Calculated properties

Q: What does DFT (r2SCAN) give for Ba2Mg2Pd (C2/c)?
A: The unscreened free-carrier plasma energy ħω_p is 2.18 eV, the lowest of the three principal unscreened plasma energies is 1.98 eV, the energy of the lowest-lying plasmon is 7.65 eV, the −ε′/ε″ (633 nm) is 0.45, the solar absorptance αs (opaque) is 40 % and the visible light transmission (VLT) through a 10 nm film is 37 %.

Task: estimate the DFT (r2SCAN) result for NbCuIn (I4mm).
Answer: unscreened free-carrier plasma energy ħω_p 4.58 eV, lowest of the three principal unscreened plasma energies 2.87 eV, energy of the lowest-lying plasmon 14.55 eV, solar absorptance αs (opaque) 45 %, visible light transmission (VLT) through a 10 nm film 24 % and bandwidth of hyperbolic dispersion 0.00 eV

Task: estimate the DFT (r2SCAN) result for Mn2NiGa martensite (I-4m2).
Answer: unscreened free-carrier plasma energy ħω_p 3.09 eV, energy of the lowest-lying plasmon 16.38 eV, solar absorptance αs (opaque) 46 %, visible light transmission (VLT) through a 10 nm film 22 %, bandwidth of hyperbolic dispersion 0.00 eV and average interband ε₂ between 800 and 2500 nm 28

Task: estimate the DFT (r2SCAN) result for V3Mn2 (P4/mmm).
Answer: unscreened free-carrier plasma energy ħω_p 4.02 eV, lowest of the three principal unscreened plasma energies 2.88 eV, energy of the lowest-lying plasmon 10.31 eV, solar absorptance αs (opaque) 42 %, visible light transmission (VLT) through a 10 nm film 21 % and bandwidth of hyperbolic dispersion 0.00 eV

Q: What does DFT (r2SCAN) give for CaNi2Ga2 (I4/mmm)?
A: The unscreened free-carrier plasma energy ħω_p is 4.84 eV, the lowest of the three principal unscreened plasma energies is 4.78 eV, the energy of the lowest-lying plasmon is 13.90 eV, the −ε′/ε″ (633 nm) is 0.59, the solar absorptance αs (opaque) is 35 % and the visible light transmission (VLT) through a 10 nm film is 36 %.

Task: estimate the DFT (r2SCAN) result for LaPdIn5 (P4/mmm).
Answer: unscreened free-carrier plasma energy ħω_p 5.36 eV, lowest of the three principal unscreened plasma energies 4.43 eV, energy of the lowest-lying plasmon 11.77 eV, −ε′/ε″ (633 nm) 0.63, solar absorptance αs (opaque) 33 % and visible light transmission (VLT) through a 10 nm film 21 %

Task: estimate the DFT (r2SCAN) result for ZrNi6Si4 (P-6m2).
Answer: unscreened free-carrier plasma energy ħω_p 3.06 eV, lowest of the three principal unscreened plasma energies 2.71 eV, energy of the lowest-lying plasmon 19.38 eV, solar absorptance αs (opaque) 48 %, visible light transmission (VLT) through a 10 nm film 27 % and bandwidth of hyperbolic dispersion 0.00 eV

Q: What does DFT (r2SCAN) give for ThZn4Ga3 (P4/mmm)?
A: The unscreened free-carrier plasma energy ħω_p is 4.81 eV, the lowest of the three principal unscreened plasma energies is 3.29 eV, the energy of the lowest-lying plasmon is 13.86 eV, the solar absorptance αs (opaque) is 38 %, the visible light transmission (VLT) through a 10 nm film is 15 % and the bandwidth of hyperbolic dispersion is 0.00 eV.

Q: What does DFT (r2SCAN) give for NbVW (Imma)?
A: The unscreened free-carrier plasma energy ħω_p is 4.31 eV, the lowest of the three principal unscreened plasma energies is 4.04 eV, the energy of the lowest-lying plasmon is 10.21 eV, the solar absorptance αs (opaque) is 40 %, the visible light transmission (VLT) through a 10 nm film is 11 % and the bandwidth of hyperbolic dispersion is 0.00 eV.

Task: estimate the DFT (r2SCAN) result for Y3NiRu (Pmmn).
Answer: unscreened free-carrier plasma energy ħω_p 2.73 eV, lowest of the three principal unscreened plasma energies 2.45 eV, energy of the lowest-lying plasmon 13.51 eV, −ε′/ε″ (633 nm) 0.06, solar absorptance αs (opaque) 43 % and visible light transmission (VLT) through a 10 nm film 22 %

Task: estimate the DFT (r2SCAN) result for LaFe2GeSi (I4mm).
Answer: unscreened free-carrier plasma energy ħω_p 3.54 eV, lowest of the three principal unscreened plasma energies 3.35 eV, energy of the lowest-lying plasmon 15.17 eV, solar absorptance αs (opaque) 49 %, visible light transmission (VLT) through a 10 nm film 30 % and bandwidth of hyperbolic dispersion 0.00 eV

Task: estimate the DFT (r2SCAN) result for SrNi9P5 (P6_3/mmc).
Answer: unscreened free-carrier plasma energy ħω_p 2.44 eV, lowest of the three principal unscreened plasma energies 1.71 eV, energy of the lowest-lying plasmon 19.68 eV, solar absorptance αs (opaque) 48 %, visible light transmission (VLT) through a 10 nm film 26 % and bandwidth of hyperbolic dispersion 0.00 eV